DFT results

Q: What does LDA give for the Ti2NiAl3(10-10) surface [P63/mmc, No. 194] (13.2 Å slab) (remark: doubtful: it includes the strain energy of another functional's geometry)?
A: The specific surface energy is 1.99 J m-2.

Task: estimate the HISS result for the MgScZr2(110) surface [Pmm2, No. 25] (5.1 Å slab) (remark: doubtful: it includes the strain energy of another functional's geometry).
Answer: specific surface energy 1.38 J m-2

Q: What does r²SCAN+U give for the BaBi2O4(110) surface [C2/c, No. 15]?
A: The specific surface energy is 0.28 J m-2.

Q: What does r²SCAN+rVV10 give for the C6H14N4(10-1) surface [C2/c, No. 15]?
A: The specific surface energy is 0.17 J m-2.

Q: What does r2SCAN give for the SrLaMgSbO6(012) surface [P21, No. 4]?
A: The specific surface energy is 1.55 J m-2.

Q: What does r2SCAN give for the Sr3Co2O6(10-11) surface [R-3c, No. 167] (remark: may be polar)?
A: The specific surface energy is 1.11 J m-2.

Q: What does PBEsol give for the GdRuSi(100) surface [P4/nmm, No. 129] (10.4 Å slab)?
A: The specific surface energy is 1.75 J m-2.

Q: What does r2SCAN give for the (100) surface of ZnCoRhO4 [Imma] (no spin)?
A: The specific surface energy is 2.36 J m-2.

Q: What does r2SCAN give for the Ti4Ta2C5(131) surface [C2/m, No. 12]?
A: The specific surface energy is 2.12 J m-2.

Q: What does r2SCAN give for the (310) surface of tetragonal Fe3B [I-4]?
A: The specific surface energy is 2.61 J m-2.

Q: What does r2SCAN give for the Bi6O8S(01-12) surface [R-3, No. 148]?
A: The specific surface energy is 0.29 J m-2.

Q: What does r2SCAN give for the Mn3Rh4Ge(21-31) surface [R-3m, No. 166]?
A: The specific surface energy is 1.86 J m-2.

Q: What does r2SCAN give for the Zr3Al4C6(10-11) surface [R-3m, No. 166] (C-terminated, with Zr and Al beneath)?
A: The specific surface energy is 2.59 J m-2.

Q: What does r2SCAN give for a (001) slab of CrO(PO4) [P4/n, No. 85]?
A: The specific surface energy is 0.07 J m-2.

Task: estimate the r2SCAN result for the B2NP(100) surface [P-4m2, No. 115] (10.1 Å slab).
Answer: specific surface energy 1.19 J m-2

Task: estimate the r2SCAN result for the K6Si2O7(10-2) surface [P21/c, No. 14].
Answer: specific surface energy 0.37 J m-2